Simulation summary

formula	space group	method	result
moissanite-6H (silicon carbide)	-	PBEsol	cell volume (Z = 6) 124.2 Å³
C18H30N4O8S2	P-1	r2SCAN+rVV10	cell volume 551.2 Å³; number of atoms in the cell 62
hcp magnesium	P63/mmc, hexagonal	LDA	cell volume 43.12 Å³; number of atoms in the cell 2
Mg4Co7P6	Im-3m, cubic	r²SCAN	cell volume (Z = 2) 409.4 Å³; volume per atom 12.04 Å³
LuHfZr2	Cmmm, orthorhombic	optB86b-vdW	cell volume 186.3 Å³; number of atoms in the cell 8
CrGe15Te8Se8	P1, triclinic	r2SCANh	cell volume (Z = 1) 822.7 Å³
FePt9Al2	P4/mmm, tetragonal	r²SCAN	cell volume 176.4 Å³; number of formula units Z 1; volume per atom 14.70 Å³
TeAsBr	P3m1, trigonal	PET-MAD-S 1.6+D3(BJ) (machine-learned potential)	cell volume 86.77 Å³; number of atoms in the cell 3